DFT (r2SCAN) predicts that MgRu$_4$Sn$_3$ [I4/mmm] has a magnesium electric field gradient (V$_{zz}$) of -0.13 ×10²¹ V/m², an asymmetry parameter of the electric field gradient at Mg of 0.00, an abs(C$_Q$) for Mg of 0.636 MHz, a highest ν$_{NQR}$(Mg) of 0.191 MHz, a ruthenium electric field gradient (V$_{zz}$) of 1.76 ×10²¹ V/m² and an asymmetry parameter of the electric field gradient at Ru of 0.64.
r2SCAN+rVV10 gives CsLi$_2$TlCl$_6$ [Cm] a cesium electric field gradient (V$_{zz}$) of 2.63 ×10²¹ V/m², an asymmetry parameter of the electric field gradient at Cs of 0.06, an abs(C$_Q$) for Cs of 0.218 MHz, a highest ν$_{NQR}$(Cs) of 0.047 MHz, a thallium electric field gradient (V$_{zz}$) of 7.04 ×10²¹ V/m² and an asymmetry parameter of the electric field gradient at Tl of 0.10.
r2SCAN+U predicts that FeHfSbO6 [P42nm] has an antimony electric field gradient (V$_{zz}$) of -4.24 ×10²¹ V/m², an asymmetry parameter of the electric field gradient at Sb of 0.04, an abs(C$_Q$) for Sb of 55.7 MHz and a highest ν$_{NQR}$(Sb) of 16.7 MHz.
r2SCAN+U predicts that orthorhombic erbium manganite has a manganese electric field gradient (V$_{zz}$) of -1.06 ×10²¹ V/m², an asymmetry parameter of the electric field gradient at Mn of 0.46, an abs(C$_Q$) for Mn of 8.47 MHz and a highest ν$_{NQR}$(Mn) of 2.45 MHz.
DFT (r2SCAN) gives Sr2NiZn2 [C2/m] a nickel electric field gradient (V$_{zz}$) of 1.81 ×10²¹ V/m², an asymmetry parameter of the electric field gradient at Ni of 0.40, an abs(C$_Q$) for Ni of 7.09 MHz and a highest ν$_{NQR}$(Ni) of 3.64 MHz.
DFT (r2SCAN) gives Sc2Mn5AlB2 [P4/mbm] a scandium electric field gradient (V$_{zz}$) of 1.36 ×10²¹ V/m², an asymmetry parameter of the electric field gradient at Sc of 0.30, an abs(C$_Q$) for Sc of 7.26 MHz, a highest ν$_{NQR}$(Sc) of 1.54 MHz, an aluminum electric field gradient (V$_{zz}$) of 0.89 ×10²¹ V/m² and an asymmetry parameter of the electric field gradient at Al of 0.00.
r2SCAN+U gives AcFeTeO$_6$ [P$\bar{3}$1c] an oxygen electric field gradient (V$_{zz}$) of 9.51 ×10²¹ V/m², an asymmetry parameter of the electric field gradient at O of 0.37, an abs(C$_Q$) for O of 5.88 MHz and a highest ν$_{NQR}$(O) of 1.72 MHz.
r2SCAN+rVV10 predicts that C$_9$H$_9$ClCuN$_5$ [P$\bar{1}$] has a copper electric field gradient (V$_{zz}$) of 4.91 ×10²¹ V/m², an asymmetry parameter of the electric field gradient at Cu of 0.68, an abs(C$_Q$) for Cu of 26.1 MHz, a highest ν$_{NQR}$(Cu) of 14.0 MHz, a chlorine electric field gradient (V$_{zz}$) of 9.23 ×10²¹ V/m² and an asymmetry parameter of the electric field gradient at Cl of 0.20.
DFT (r2SCAN) gives CoPtGe [P2$_1$/m] a cobalt electric field gradient (V$_{zz}$) of 3.73 ×10²¹ V/m², an abs(C$_Q$) for Co of 37.9 MHz, a highest ν$_{NQR}$(Co) of 8.04 MHz, a germanium electric field gradient (V$_{zz}$) of -3.05 ×10²¹ V/m² and an asymmetry parameter of the electric field gradient at Ge of 0.44.
DFT (r2SCAN) gives YScMo$_2$ [P4mm] an yttrium electric field gradient (V$_{zz}$) of -5.04 ×10²¹ V/m², an asymmetry parameter of the electric field gradient at Y of 0.00, a scandium electric field gradient (V$_{zz}$) of 0.48 ×10²¹ V/m², an asymmetry parameter of the electric field gradient at Sc of 0.00, an abs(C$_Q$) for Sc of 2.53 MHz and a highest ν$_{NQR}$(Sc) of 0.542 MHz.
DFT (r2SCAN) predicts that Ta$_4$SiSb$_2$ [I4/mcm] has an antimony electric field gradient (V$_{zz}$) of 6.83 ×10²¹ V/m², an asymmetry parameter of the electric field gradient at Sb of 0.03, an abs(C$_Q$) for Sb of 89.7 MHz and a highest ν$_{NQR}$(Sb) of 26.9 MHz.
DFT (r2SCAN) predicts that Cr2Rh2N [R-3m] has a chromium electric field gradient (V$_{zz}$) of -0.96 ×10²¹ V/m², an asymmetry parameter of the electric field gradient at Cr of 0.67, an abs(C$_Q$) for Cr of 3.49 MHz, a highest ν$_{NQR}$(Cr) of 1.87 MHz, a rhodium electric field gradient (V$_{zz}$) of -0.75 ×10²¹ V/m² and an asymmetry parameter of the electric field gradient at Rh of 0.72.
r2SCAN+rVV10 gives tribarium dinitride (Ba$_3$N$_2$) [P$\bar{3}$m1] a nitrogen electric field gradient (V$_{zz}$) of 0.06 ×10²¹ V/m², an asymmetry parameter of the electric field gradient at N of 0.00, an abs(C$_Q$) for N of 0.032 MHz and a highest ν$_{NQR}$(N) of 0.024 MHz.
DFT (r2SCAN) gives SrLa$_2$Pd$_9$ [R$\bar{3}$m] a strontium electric field gradient (V$_{zz}$) of 8.50 ×10²¹ V/m², an asymmetry parameter of the electric field gradient at Sr of 0.00, an abs(C$_Q$) for Sr of 62.7 MHz, a highest ν$_{NQR}$(Sr) of 10.4 MHz, a lanthanum electric field gradient (V$_{zz}$) of 2.99 ×10²¹ V/m² and an asymmetry parameter of the electric field gradient at La of 0.00.
DFT (r2SCAN) predicts that Ti$_2$CoB$_2$ [P4/mbm] has a titanium electric field gradient (V$_{zz}$) of -2.96 ×10²¹ V/m², an asymmetry parameter of the electric field gradient at Ti of 0.73, an abs(C$_Q$) for Ti of 17.7 MHz, a highest ν$_{NQR}$(Ti) of 3.57 MHz, a cobalt electric field gradient (V$_{zz}$) of 3.61 ×10²¹ V/m² and an asymmetry parameter of the electric field gradient at Co of 0.00.
DFT (r2SCAN) predicts that Mg$_5$NbIr$_6$ [Immm] has a niobium electric field gradient (V$_{zz}$) of 0.81 ×10²¹ V/m², an asymmetry parameter of the electric field gradient at Nb of 0.56, an abs(C$_Q$) for Nb of 6.25 MHz and a highest ν$_{NQR}$(Nb) of 1.02 MHz.